DFT results

Within SevenNet-l3i5 (machine-learned potential), GaVC2 [P3m1, no. 156] is found to have a unit cell volume (Z = 2) of 93.34 Å³.
Within DFT (PBEsol), Ba2MgZnAs4 [I-4m2] is found to have a unit cell volume of 399.1 Å³ and a number of formula units Z of 2.
Within HSEsol, LiCu2VS3Se [Cm, no. 8] is found to have a unit cell volume of 347.1 Å³ and a number of atoms in the cell of 16.
LiAlO2 (lithium aluminum oxide) [I4_1/amd, no. 141] was studied in BLYP, where its unit cell volume equals 134.2 Å³ and its number of formula units Z equals 4.
cubic Laves phase ZrV2 was studied in SCAN, where its unit cell volume (Z = 8) equals 390.7 Å³ and its volume per atom equals 16.28 Å³.
Zn3CdAl2P2N8 [P1, no. 1] was studied in r2SCAN+SOC, where its unit cell volume equals 172.9 Å³ and its number of formula units Z equals 1.
Ca5Ga4Pb [P4/mmm] was studied in PET-OMat-S (machine-learned potential) (remark: doubtful: it relaxed to a cell whose proportions differ from the given one's by over 8%), where its unit cell volume equals 259.5 Å³ and its number of atoms in the cell equals 10.
FeSc2TaS6 [I-4m2, no. 119] was studied in r2SCAN+rVV10, where its unit cell volume (80 atoms) equals 1618 Å³ and its volume per atom equals 20.22 Å³.
Nb2CN [P4/mmm, no. 123] was studied in PET-OMat-S (machine-learned potential), where its unit cell volume equals 44.99 Å³ and its number of atoms in the cell equals 4.
UBi (uranium monobismuthide) [R-3m, no. 166] was studied in r2SCAN+rVV10, where its unit cell volume (hexagonal axes) equals 198.3 Å³ and its number of formula units Z equals 3.
In2AsSb [P-4m2, no. 115] was studied in optB88-vdW, where its unit cell volume equals 107.5 Å³ and its number of formula units Z equals 1.
Within DFT (PBE), InAl2N3 [P3m1, no. 156] is found to have a unit cell volume (Z = 1) of 74.14 Å³.
cubic nickel diphosphide [Pa-3, no. 205] was studied in DFT (r2SCAN), where its unit cell volume equals 161.0 Å³ and its number of formula units Z equals 4.
Within r2SCAN+U, Cd2FeOsO6 [P2_1/c, no. 14] is found to have a unit cell volume (20 atoms) of 224.8 Å³.
VNi5P [P4/mmm, no. 123] was studied in DFT-LDA, where its unit cell volume equals 75.90 Å³, its number of atoms in the cell equals 7 and its volume per atom equals 10.84 Å³.
chalcopyrite copper gallium selenide [I-42d, no. 122] was studied in DFT (PBEsol), where its unit cell volume equals 344.4 Å³ and its number of formula units Z equals 4.